According to GGA-PBEsol, Ni3Co6MoTi2 (R3m) has an elastic constant C33 of 467.4 GPa, an elastic constant C44 of 109.1 GPa, a Poisson's ratio (Hill average) of 0.285, a longitudinal speed of sound in a polycrystal of 6.793 km/s, a transverse speed of sound in a polycrystal of 3.726 km/s and an elastic Debye temperature of 554.2 K.